First-principles data

crystal	symmetry	system	functional	result
Ba6Te3SeS2	C2/m	at 600 K	r2SCAN+rVV10	frequency below which phonons contribute 50% of κL in 100 nm grains 43 cm^-1; frequency below which phonons contribute 90% of κL in 100 nm grains 83 cm^-1
AcMoO4	I4_1/a, #88	-	DFT-HSE06	calculated energy band gap 1.86 eV
Sr4CaYCu4Ga2O14	C2, #5	-	DFT-r2SCAN	number of electrons in occupied 4p states per Ga atom 0.8; occupied Ga 4p band center relative to the Fermi level -3.31 eV; number of electrons in occupied 2p states per O atom 5.1; occupied O 2p band center relative to the Fermi level -2.67 eV
In4AlP3SbAs	Cm, #8	P1-ordered, unlike-pair fraction 67%	DFT-r2SCAN	E_form -0.36 eV/atom
Tl2CdInCl5	Immm, #71	-	r2SCAN+rVV10 shifted to the HSE06 gap	direct absorption edge (α = 1 μm⁻¹) 4.20 eV; calculated blueshift of the absorption onset from the bandgap 0.28 eV; direct absorption edge (α = 10 μm⁻¹) 4.55 eV; α_dir(589 nm) 0.00 per μm; theoretical maximum power conversion efficiency of a 0.5 μm thick solar cell from direct absorption 0.0 %
Ba2ZrSTe2Se	Immm, #71	-	PET-MAD-S 1.6 (machine-learned potential)	volume 32.9 Å³ per atom
manganous phosphate (Mn3(PO4)2)	P2_1/c, #14	calculated at 300 K	r2SCAN+U	third-order force as a percentage of the second-order force for classical thermal displacements 14; percentage share of four-phonon interactions in the scattering of heat-conducting phonons 13; tunnelling contribution as a percentage of thermal conductivity 30
NbCo2B2	I4/mmm	-	DFT-r2SCAN	plasma energy ħω_p 5.44 eV; vF,rms 4.46 ×10⁵ m/s; ρλ 8.03 ×10⁻¹⁶ Ω m²; smallest intraband plasma frequency 4.40 eV; plasma frequency along the direction where it is highest 7.08 eV; ρ × λ (best axis) 5.29 ×10⁻¹⁶ Ω m²